{"formula": "rhombohedral Ag4Co3IrTe8", "sg": "R-3m", "xc": "r2SCAN", "volume of the conventional unit cell (hexagonal axes) [Å³]": 1234, "number of atoms in the cell": 48}
{"formula": "orthorhombic IrSc3", "sg": "Pnma", "xc": "r2SCAN", "volume of the conventional unit cell [Å³]": 342.1, "number of atoms in the cell": 16, "volume per atom [Å³]": 21.38}
{"formula": "triclinic BrF6NS2", "sg": "P1", "xc": "rev-vdW-DF2", "volume of the conventional unit cell [Å³]": 183.4, "number of formula units Z": 1}
{"formula": "orthorhombic RhSc2Y", "sg": "Cmcm", "xc": "r2SCAN", "volume of the conventional unit cell [Å³]": 371.0, "number of formula units Z": 4}
{"formula": "orthorhombic CoMg4NiSc4", "sg": "Cmmm", "xc": "PBEsol", "volume of the conventional unit cell [Å³]": 391.8, "number of formula units Z": 2}
{"formula": "monoclinic BaBrClH", "sg": "Pm", "xc": "r2SCAN", "volume of the conventional unit cell (8 atoms) [Å³]": 217.4}
{"formula": "monoclinic N6NbNp2Pu3", "sg": "C2/m", "xc": "r2SCAN", "volume of the conventional unit cell [Å³]": 340.8, "number of atoms in the cell": 24, "volume per atom [Å³]": 14.20}
{"formula": "orthorhombic HfN5NbZr3", "sg": "Imm2", "xc": "PET-OMat-S (machine-learned potential)", "volume of the conventional unit cell [Å³]": 236.1, "number of atoms in the cell": 20}